DFT results

Hf3Ga2 (space group P4/mbm) by r2SCAN meta-GGA (remark: the magnetic order is undecided) => net magnetic moment 0.00 μB per formula unit
Sc5Ge3 (space group P6_3/mcm) by r2SCAN+rVV10 => net magnetic moment 0.00 μB per formula unit
GdPt5Al2 (space group I4/mmm) by DFT-LDA (remark: another spin order may be lower) => net magnetic moment 7.03 μB per formula unit
Ti2GeO5 (space group Pbca) by r2SCAN+U => net magnetic moment 0.00 μB per formula unit
Pt6HfY (space group P4/mmm) by r2SCAN meta-GGA => net magnetic moment 0.00 μB per formula unit
MnCl2 (space group C2/m) by rVV10 => net magnetic moment 0.00 μB per formula unit
Pd2As (space group Cmc21) by r2SCAN+rVV10 => net magnetic moment 0.00 μB per formula unit
RuZrSr2O6 (space group I4/m) by DFT (PBEsol) (remark: another spin order may be lower) => net magnetic moment 2.01 μB per formula unit